Formula  Symmetry  Theory  Result
AuPdMg  P63/mmc, no. 194  r²SCAN  imaginary part of the dielectric constant due to interband transitions at 0.5 eV 49; imaginary part of the dielectric constant due to interband transitions at 0.75 eV 23; imaginary part of the dielectric constant due to interband transitions at 1 eV 15; imaginary part of the dielectric constant due to interband transitions at 1.25 eV 13; imaginary part of the dielectric constant due to interband transitions at 1.5 eV 10; imaginary part of the dielectric constant due to interband transitions at 2 eV 12
Au7Pd5Ba  C2, no. 5  HSE  DOS within ~0.4 eV of E_F 0.300 states/eV per atom
Pb3Ca  Pm-3m, no. 221  r²SCAN  ħω_p (intraband, unscreened) 4.62 eV; energy of the lowest-lying plasmon 12.44 eV; localized surface plasmon resonance quality factor −ε_1/ε_2 at 633 nm 1.9; solar absorptivity of the opaque material 18 %; visible light transmission (VLT) through a 10 nm film 23 %; mean interband ε″ (800–2500 nm) 90
Sr3Y3ScTe8  R-3m  r2SCAN+rVV10  ρ × λ (worst axis) 41.6 ×10⁻¹⁶ Ω m²